Simulation summary

Crystal	Symmetry	System	measured	Functional	Remark	Result
LaSnBi	No. 63	-	-	r2SCAN+rVV10	-	C44 39.4 GPa; C55 54.1 GPa; C66 34.6 GPa
Cs3Ca2I7	I4/mmm	-	-	r2SCAN+rVV10	-	formation enthalpy -1.82 eV atom⁻¹
Co₂Pt₃	No. 139	-	-	r2SCAN	-	shear modulus G 99 GPa; modulus of elasticity in tension 260 GPa
SrZn2InSn	I4mm	-	-	r2SCAN	-	per-atom electron population of the occupied Sn(5s) states 1.6; occupied Sn 5s band center relative to the Fermi level -7.68 eV; per-atom electron population of the occupied Sn(5p) states 3.8; occupied Sn 5p band center relative to the Fermi level -2.62 eV
HgCdTeSe(110) surface	No. 24	-	-	r2SCAN+rVV10	-	specific surface energy 0.34 J m-2
monazite LaPO₄	-	-	band gap 8.7 eV	DD-r2SCANH with spin-orbit coupling	-	calculated energy band gap 9.21 eV
ordered Sr₀.₇₅Ca₀.₂₅Te	No. 65	-	-	r2SCAN + spin-orbit coupling	-	intrinsic thermopower at 900 K with a scattering rate proportional to the density of states -194 μV K⁻¹
LaYAl₂O₆	No. 155	-	-	LDA	-	formation enthalpy -3.69 eV atom⁻¹
Co2PtSe6	C2/m	-	-	r2SCAN+rVV10	-	imaginary part of the dielectric constant due to interband transitions at 0.5 eV 30; imaginary part of the dielectric constant due to interband transitions at 0.75 eV 18; imaginary part of the dielectric constant due to interband transitions at 1 eV 17; imaginary part of the dielectric constant due to interband transitions at 1.25 eV 15; imaginary part of the dielectric constant due to interband transitions at 1.5 eV 14; imaginary part of the dielectric constant due to interband transitions at 2 eV 16
LaRhAu	No. 51	-	-	r2SCAN	-	formation enthalpy -0.72 eV atom⁻¹
KLaTe2	R-3m	-	-	r2SCAN+rVV10	without LO-TO splitting	top zone-centre optical mode 150 cm-1
PdAuCuSn₂(11-20) surface	No. 156	film thickness 6.6 Å	-	N12	-	WF 4.11 eV